Computed values

At the rVV10 level, CF₅NS₂ (P-1) (at a pressure of 4 GPa) shows a softest optical mode frequency at q = 0 (negative if unstable) of 60.40 cm-1.
At the PET-MAD-S 1.6 (machine-learned potential) level, Zn₂GaPN₄ (I-4) (+1% (001) biaxial strain) shows a softest optical mode frequency at q = 0 (negative if unstable) of 176.0 cm-1.